First-principles data

Compound; Space group; Functional; Result
NaMn2O3(OH); #2; r2SCAN+U+rVV10; "unit cell volume 159.2 Å³; number of atoms in the cell 16"
HfWC; #156; PBEsol; "unit cell volume 41.32 Å³; number of formula units Z 1"
BaEr2CoO5; #71; PET-OMat-S (machine-learned potential); "unit cell volume 249.0 Å³; number of formula units Z 2"
Cu7Si2; #164; PBEsol; "unit cell volume 105.3 Å³; number of formula units Z 1"
Ga3PAs2; Imm2; PET-OMAD-S (machine-learned potential); "unit cell volume 261.5 Å³; number of formula units Z 2"
Gd2PdAuSe5; P-1; r2SCAN+rVV10; unit cell volume (18 atoms) 427.1 Å³
CdB2O4; #29; r2SCANh; "unit cell volume (Z = 4) 297.1 Å³; volume per atom 10.61 Å³"
Cs3RbCu2P2; #6; PBEsol; unit cell volume (8 atoms) 244.4 Å³
LiAg3W2O8; #58; r2SCAN+U; "unit cell volume (56 atoms) 718.5 Å³; volume per atom 12.83 Å³"
BiGeTe3; #148; r2SCAN+rVV10; "unit cell volume (hexagonal axes) 1018 Å³; number of atoms in the cell 30"
NaBa4CuO4(CO3)2; #121; r2SCAN; unit cell volume (Z = 2) 523.4 Å³
InGa3SbP3; #160; PBEsol+D3(BJ)-ATM; "unit cell volume (hexagonal axes) 545.8 Å³; number of formula units Z 3"
AlO; #139; rSCAN; "unit cell volume 101.4 Å³; number of atoms in the cell 8; volume per atom 12.67 Å³"
Pb3ZnSn2S6; #12; PBEsol; "unit cell volume (24 atoms) 564.7 Å³; volume per atom 23.53 Å³"
Mo3W5N8; #12; PET-OMat-S (machine-learned potential); unit cell volume (32 atoms) 326.4 Å³
chalcopyrite CdGeAs2; -; PBEsol; unit cell volume (16 atoms) 399.5 Å³